When tellurium on the cadmium site (TeCd) in cadmium zinc telluride CdZnTe2 (P3m1) is calculated with r2SCAN+rVV10 with HSE06 band edges (remark: further charges may be stable), the zero-phonon energy for hole capture at a centre of charge -2 is 1.08 eV, the relaxation energy E_rel (hole capture, initial charge -2) is 0.30 eV, the average vibrational quantum for hole capture by a center of charge -2 is 12 meV, the lower limit on the Huang–Rhys factor for hole capture by a center of charge -2 is 25.7, the classical hole capture barrier from the configuration coordinate diagram (initial charge -2) is 0.50 eV and the emission peak energy for radiative hole capture in charge state -2 is 0.78 eV.
When a fluorine-on-oxygen substitution (F_O) in strontium vanadium oxide SrV2O6 (C2/m) (site 4i at 0.32 0 0.85) is calculated with r2SCAN with HSE06 band edges (remark: The perfect crystal gains by a distortion that a defect or a carrier set off in another calculation, so it is probably unstable at 0 K, and these numbers are for the undistorted form), the zero-phonon energy for hole capture at a centre of charge 0 is 2.48 eV, the relaxation energy E_rel (hole capture, initial charge 0) is 0.58 eV, the average vibrational quantum for hole capture by a center of charge 0 is 84 meV, the classical hole capture barrier from the configuration coordinate diagram (initial charge 0) is 1.55 eV, the emission peak energy for radiative hole capture in charge state 0 is 1.90 eV and the 300 K emission peak width (FWHM) for capture of a VBM hole by the 0 charge state is 0.54 eV.
When lead on the sodium site (PbNa) in NaPbB5O9 (P2_1/c) is calculated with r2SCAN with HSE06 band edges (remark: further charges may be stable), the zero-phonon energy for hole capture at a centre of charge 0 is 4.54 eV, the relaxation energy E_rel (hole capture, initial charge 0) is 1.23 eV, the average vibrational quantum for hole capture by a center of charge 0 is 60 meV, the classical hole capture barrier from the configuration coordinate diagram (initial charge 0) is 2.22 eV, the emission peak energy for radiative hole capture in charge state 0 is 3.31 eV and the 300 K emission peak width (FWHM) for capture of a VBM hole by the 0 charge state is 0.71 eV.
When an oxygen-site vacancy (VO) in YAG (Y3Al5O12) (Ia-3d) is calculated with DD-RSH-CAM (remark: further charges may be stable), the zero-phonon energy for hole capture at a centre of charge +1 is 4.90 eV, the relaxation energy E_rel (hole capture, initial charge +1) is 2.05 eV, the average vibrational quantum for hole capture by a center of charge +1 is 54 meV, the lower limit on the Huang–Rhys factor for hole capture by a center of charge +1 is 37.8, the classical hole capture barrier from the configuration coordinate diagram (initial charge +1) is 0.98 eV and the emission peak energy for radiative hole capture in charge state +1 is 2.84 eV.